{"formula": "CrF4Rb", "sg": "P4/mbm, no. 127", "xc": "r2SCAN+U", "calculated least direct gap [eV]": 3.24}
{"formula": "B2 AlIr", "sg": "Pm-3m, no. 221", "xc": "r2SCAN", "density [g/cm³]": 13.58, "cohesive energy [eV/atom]": 6.40, "states at Fermi level [per eV per atom]": 0.18, "expt.": "density 13.709 g/cm³ (X-ray)"}
{"formula": "AuPdRa2", "sg": "Fm-3m, no. 225", "xc": "r2SCAN", "net moment [μB per atom]": 0.00}
{"formula": "LaNi", "sg": "Cmcm, no. 63", "xc": "phonons alone in r2SCAN, at 300 K", "mean free path of electrons at 300 K in r2SCAN [nm]": 2.9}
{"formula": "Na8PdBi7Sb2", "sg": "Pm", "case": "wavelength: 633, thickness: 10", "xc": "r2SCAN+rVV10", "contrast of the reflectance between polarisations at 633 nm [points]": 69}
{"formula": "PdRuSc2Te2", "sg": "P-4m2, no. 115", "xc": "r2SCAN, averaged at 300 K", "mean hole mass [mₑ]": 0.35}
{"formula": "MgZnSSe", "sg": "Pmm2", "case": "+2.4% biaxial strain in the (010) plane", "xc": "PBE", "volume [Å³ per atom]": 24.0}
{"formula": "cesium hexafluorostannate(IV)", "sg": "P-3m1, no. 164", "xc": "HSE06", "calculated least direct gap [eV]": 8.00, "density [g/cm³]": 4.56, "energy above competing phases [meV/atom]": -57}